Compound & Space group & System & Method & Remark & Result \\
\hline
Mg$_4$SnO$_5$ & I4/mmm, tetragonal & - & r²SCAN+rVV10 & - & energy of formation -2.6 eV per atom \\
AgInAl$_4$Te$_8$ & C2, monoclinic & - & r²SCAN+rVV10 and r²SCAN & - & elastic constant (C46) 0.2 GPa \\
In$_3$Ga$_2$P$_3$As$_2$ & Imm2, orthorhombic & biaxially strained by +2% in the (001) plane, cell otherwise fixed & HISS & - & computed band gap 1.4 eV \\
Hf2MoZn & P4/mmm & - & r²SCAN & - & bulk modulus 131 GPa \\
Cu$_2$MgS$_2$ & P$\bar{3}$m1, trigonal & - & r²SCAN with spin–orbit coupling & - & undoped conductivity over relaxation time (900 K) 0.0021 ×10¹⁸ per Ω m s \\
Ta$_2$B (001) (I4/mcm) grown on SrZrO$_3$ (100) (Pm$\bar{3}$m) & - & - & r²SCAN+rVV10 & this method failed a lab check: work of separation & work of separation 2.50 J/m² \\
PtCoO$_2$ (01$\bar{1}$2) (R$\bar{3}$m) grown on ScAlCO (10$\bar{1}$1) (R$\bar{3}$m) & - & - & r²SCAN+rVV10 & - & shortest distance across 1.98 Å; interface dipole 2.06 eV \\
CeRuBiO & P4/nmm, tetragonal & - & GGA-PBEsol & - & density 10.24 g/cm³; mean distance to the nearest neighbour 2.503 Å; lattice constant a 4.206 Å; lattice constant c 8.548 Å; mean distance from the Bi site to its 4 nearest neighbours 2.634 Å \\